When Ti2RhPtAl2 intermetallic (P-6m2) is calculated with DFT (r2SCAN), the mean Bader charge (Ti) is 1.25 e, the mean Bader charge (Rh) is -2.67 e, the mean Bader charge (Pt) is -2.99 e and the mean Bader charge (Al) is 1.58 e.
We ran r²SCAN+rVV10 on Sn3S3Se2Te (P3m1) and found that its density is 5.317 g/cm³, its mean distance to the nearest neighbour is 2.670 Å, its lattice constant a is 3.780 Å, its lattice constant c is 18.62 Å and its mean distance from the Sn site to its 6 nearest neighbours is 2.686 Å.
When In24RhAs7Se24 (Cm) is calculated with r²SCAN+rVV10, the shear modulus is 15 GPa and the Young's modulus is 39 GPa.
When SrCd3Ti4O12 (Im-3) is calculated with hybrid DFT (HSE06), the calculated band gap is 3.60 eV.
We ran DFT (r2SCAN) on La2TiRh4Sb3 (P-4m2) (remark: metallic, and in good metals electrons carry most of the heat) and found that its bulk over shear modulus is 3.21, its longitudinal sound speed is 4.50 km/s, its transverse sound speed is 2.11 km/s, its mean sound speed is 2.38 km/s, its Debye temperature is 256 K and its minimum lattice thermal conductivity is 0.63 W/(m K).
We ran r²SCAN with HSE06 band edges on a Mg dopant on a Ga site in ordered Ga1.5Al0.5O3 (P-1) (2i position, fractional coordinates 0.08, 0.32, 0.19) (remark: further charges may be stable) and found that its transition level above valence band (0/-1) is 1.33 eV and its transition level below conduction band (0/-1) is 3.30 eV.
We ran DFT (r2SCAN) on Ru2NbIn intermetallic (P4/mmm) and found that its wavelength (dip in reflectance) is 430 nm and its reflectance (dip in reflectance) is 52 %.
We ran DFT (r2SCAN) on Ba3ScZr2O9 (P-3m1) and found that its field gradient Vzz (Sc) is -0.05 ×10²¹ V/m², its field gradient's asymmetry (Sc) is 0.00, its quadrupole coupling size (Sc) is 0.270 MHz, its highest NQR line (Sc) is 0.058 MHz, its field gradient Vzz (Zr) is -0.04 ×10²¹ V/m² and its field gradient's asymmetry (Zr) is 0.00.
When the barium strontium tin chloride BaSr2SnCl8 (Pmmm) is calculated with r²SCAN+rVV10 shifted to the HSE06 gap, the onset of direct absorption at 1 per μm is 4.76 eV, the calculated onset above band gap is 0.11 eV, the onset of direct absorption at 10 per μm is 5.25 eV, the direct absorption at 589 nm is 0.00 per μm and the efficiency of an ideal solar cell 0.5 μm thick by direct absorption is 0.0 %.
We ran DFT (r2SCAN) on Co2GaGe (P4/mmm) and found that its bulk modulus is 182 GPa.
When the Zr3GeO8(001)/NiSi3P4(102) interface is calculated with r²SCAN+rVV10, the work of separation is 0.890 J/m², the shortest distance across is 1.63 Å and the interface dipole is -1.06 eV.
We ran r²SCAN+rVV10 on Fm-3m Rb2PtCl6(110) on Pm-3m RbAu(110) and found that its work of separation is 0.86 J/m², its shortest distance across is 2.44 Å and its interface dipole is 2.80 eV.